According to r2SCAN, harmonic, Ce3Pt3Sb4 (I-43d) has a ratio of the lowest phonon gap's upper edge to its lower (1 if there is no gap) by r2SCAN of 1, a top of the phonon spectrum by r2SCAN of 170 cm⁻¹, a lowest optical phonon at Γ (negative if imaginary) by r2SCAN of 58 cm⁻¹, a mean frequency of Sb's vibrations by r2SCAN of 124 cm⁻¹, a root-mean-square displacement of Sb along one axis at 298 K by r2SCAN of 0.08 Å and a root-mean-square displacement of Sb along one axis at 0 K by r2SCAN of 0.0359 Å.